With r²SCAN+rVV10, we obtain for TlAlSe2 in I4/mcm (remark: without LO-TO splitting) an ω_max(Γ) of 407 cm-1.
With r²SCAN + spin-orbit coupling, we obtain for AuSiP in R3m an energy separation of the spin-split valence bands of 15 meV, a k-linear spin-splitting coefficient of the valence band of 0.22 eV Å and a conduction-electron spin splitting of 88 meV.
With r²SCAN+rVV10, we obtain for Rb2KSnBr5 in Cmc21 a Sn 5p orbital occupancy per atom of 1.5, a Br 4p orbital occupancy per atom of 5.6 and a barycentre of the filled part of the Br 4p band referenced to the valence band edge Ev of -2.31 eV.
With r²SCAN+rVV10, we obtain for the (10-10) surface of NiAs-type MgTe in P63/mmc (ending in Te over 2 Mg) a surface energy σ of 0.6 J/m2.